Task: estimate the DFT-LDA result for SnPt3S8 [C2/m] (+1.2% isotropic strain within the (100) plane).
Answer: mean electron effective mass 0.38 m_e

Q: What does r2SCAN meta-GGA give for CoNi3 [P4/nmm]?
A: The nearest neighbours (Ni–Ni) is 2.45 Å and the nearest neighbours (Co–Co) is 2.46 Å.

Q: What does r2SCAN meta-GGA give for Ba2AgAu3Zn4 [P-4m2]?
A: The bulk modulus is 63 GPa.

Q: What does r2SCAN meta-GGA give for the (Al_Si + O_i) complex in beta-Si3N4 (remark: the host may rearrange around Al_Si–O_i(-3); the host may rearrange around O_i(-2))?
A: The binding energy (positive if they attract) (Al_Si(-1) + O_i(-2) → Al_Si–O_i(-3)) is -0.59 eV.

Task: estimate the r2SCAN+U result for Y2FeO5 [Pnma].
Answer: plasma frequency 0.64 eV, rms Fermi velocity 1.77 ×10⁵ m/s, resistivity times mean free path 254 ×10⁻¹⁶ Ω m², lowest plasma frequency 0.48 eV, highest plasma frequency 0.81 eV and resistivity times mean free path along best axis 179 ×10⁻¹⁶ Ω m²

Q: What does r2SCAN+rVV10 give for LiVCl4 [P2/c] (remark: the magnetic order is undecided)?
A: The largest atomic moment is 1.72 μB, the magnetisation is 0.19 T and the lead of parallel spins over the best other order is 0.0 meV per magnetic atom.

Q: What does r2SCAN meta-GGA give for crystalline AgIr on amorphous ZrO2 with 7 O/nm² between them (remark: a learned potential made the glass)?
A: The work function of the parted electrode is 5.339 eV and the unrelaxed work of separation is 2.268 J/m².

Q: What does r2SCAN meta-GGA give for Zn12In [I4/mmm]?
A: The plasma frequency is 8.12 eV, the rms Fermi velocity is 11.7 ×10⁵ m/s, the resistivity times mean free path is 9.18 ×10⁻¹⁶ Ω m², the lowest plasma frequency is 7.99 eV, the highest plasma frequency is 8.35 eV and the resistivity times mean free path along best axis is 9.08 ×10⁻¹⁶ Ω m².

Q: What does r2SCAN meta-GGA give for CuCd2GaS4 [Cm] (evaluated at temperature T = 300 K)?
A: The median free path (heat carriers) is 44 nm, the median speed (heat carriers) is 1.9 km/s and the median lifetime (heat carriers) is 24 ps.

Task: estimate the r2SCAN+rVV10 result for Na3YU2Se6 [C2/m].
Answer: energy above hull 6 meV/atom, cohesive energy 4.70 eV/atom, density 5.86 g/cm³ and formation energy with spin-orbit coupling -1.680 eV/atom

Q: What does HSE06+D3 give for Ga12PoS11 [P31m]?
A: The volume is 21.8 Å³/atom.

Q: What does PET-MAD-S 1.6 (machine-learned potential) give for RaSnF6 [R-3]?
A: The lowest optical phonon at the zone centre (negative if imaginary) is 80.03 cm⁻¹.